Calculations on tetragonal yttrium germanide YGe (space group I4_1/amd) with PET-MAD-S 1.6 (machine-learned potential) yield a unit-cell volume of 369.9 Å³ and a number of formula units Z of 8. Calculations on tetragonal calcium dioxide (space group I4/mmm) with HSE06 yield a unit-cell volume of 73.63 Å³ and a number of formula units Z of 2. Calculations on tetragonal Cu2BeSiS4 (space group I-4) with r2SCAN yield a unit cell volume of 264.9 Å³ and a number of formula units Z of 2. Calculations on orthorhombic Sc-Ti-In compound Sc2TiIn (space group Ama2) with r2SCAN yield a unit cell volume of 345.4 Å³ and a number of formula units Z of 4. Calculations on monoclinic Ba3BN2I3 (space group P2_1/m) with r²SCAN+rVV10 yield a unit cell volume (18 atoms) of 640.1 Å³. With r2SCAN, we obtain for tetragonal rubidium sodium osmium oxide Rb2NaOsO6 (space group P4mm) a unit cell volume (Z = 1) of 163.1 Å³. With PBEsol, we obtain for orthorhombic GeTiO3 (space group Amm2) a unit cell volume (Z = 2) of 119.9 Å³. Calculations on monoclinic yttrium scandium indium nitride Y2Sc3InN6 (space group C2/m) with LDA yield a unit cell volume of 291.7 Å³, a number of formula units Z of 2 and a volume per atom of 12.15 Å³. Calculations on orthorhombic Pb2HCl5 (space group Cmcm) with r²SCAN+rVV10 yield a cell volume of 1024 Å³ and a number of atoms in the cell of 32. With r2SCAN, we obtain for triclinic Li2Ca2C3O9 (space group P1) a unit cell volume (Z = 1) of 180.2 Å³ and a volume per atom of 11.26 Å³. With r2SCAN, we obtain for orthorhombic Zn2Ag4ScYSr2 (space group C222) a unit cell volume (20 atoms) of 489.9 Å³ and a volume per atom of 24.49 Å³. With LDA, we obtain for cubic BiZrBaNaO6 (space group F-43m) a unit cell volume (40 atoms) of 563.1 Å³. Calculations on monoclinic zinc sulfide Zn3S4 (space group C2/c) with r2SCAN yield a volume of the conventional unit cell of 566.4 Å³, a number of formula units Z of 4 and a volume per atom of 20.23 Å³. Calculations on tetragonal Lu-Ni-Au compound Lu3Ni2Au (space group P4/mmm) with HSE06 yield a volume of the conventional unit cell (6 atoms) of 116.1 Å³. With MACE-MPA-0 (machine-learned potential), we obtain for cubic nickel copper silver telluride Ni4CuAgTe8 (space group F-43m) a conventional cell volume (Z = 4) of 1329 Å³ and a volume per atom of 23.73 Å³. With r²SCAN+rVV10, we obtain for monoclinic AlSr2H4I3 (space group Pc) a conventional cell volume (20 atoms) of 537.4 Å³. With rVV10, we obtain for triclinic C10H20MgO12 (space group P-1) a cell volume V (43 atoms) of 366.5 Å³. With r²SCAN+rVV10, we obtain for monoclinic C6H8O2 (space group C2/c) a volume of the unit cell (128 atoms) of 1105 Å³. With PBEsol, we obtain for cubic Hf-Ir-Sn compound HfIrSn (space group F-43m) a unit-cell volume of 249.2 Å³ and a number of formula units Z of 4. Calculations on cubic barium platinum silicide BaPtSi (space group P2_13) with r2SCAN yield a conventional cell volume (Z = 4) of 297.7 Å³. With PET-OMat-S (machine-learned potential), we obtain for PtCo2Si3 (space group P4/mmm) a cell volume V (Z = 1) of 72.13 Å³. With r2SCAN, we obtain for güggenite (MgCu2O3) a cell volume (Z = 2) of 119.5 Å³. Calculations on hexagonal hafnium aluminum oxide Hf2AlO (space group P6_3/mmc) with GAM yield a volume of the unit cell of 123.8 Å³ and a number of atoms in the cell of 8. Calculations on rhombohedral indium gallium aluminum phosphide InGa2AlP4 (space group R3m) with SevenNet-0 (machine-learned potential) yield a volume of the unit cell (hexagonal axes, 24 atoms) of 531.7 Å³. Calculations on ZrPdAgSn (space group F-43m) with HSE06 yield a volume of the unit cell of 297.7 Å³ and a number of formula units Z of 4. Calculations on trigonal HgSbP (space group P3m1) with PBEsol yield a unit cell volume (3 atoms) of 69.45 Å³. With PBE+U, we obtain for monoclinic lithium nickel niobium oxide Li3Ni2NbO6 (space group C2/m) a unit cell volume (24 atoms) of 224.4 Å³. Calculations on tetragonal Cd2OTe (space group I-42d) with r2SCAN yield a volume of the conventional unit cell (Z = 4) of 380.6 Å³. Calculations on YRhTe (space group F-43m) with PBEsol yield a volume of the unit cell (12 atoms) of 268.2 Å³ and a volume per atom of 22.35 Å³. With PBE, we obtain for orthorhombic Cr2CsNSe2 (space group Pmm2) a cell volume V (6 atoms) of 125.7 Å³ and a volume per atom of 20.95 Å³. With r2SCAN, we obtain for cubic Ni-Ga-Sn compound NiGaSn (space group F-43m) a volume of the conventional unit cell of 206.4 Å³ and a number of atoms in the cell of 12. Calculations on tetragonal barium iridium oxide Ba2IrO4 (space group I4/mmm) with HSE06 yield a cell volume of 212.1 Å³ and a number of formula units Z of 2.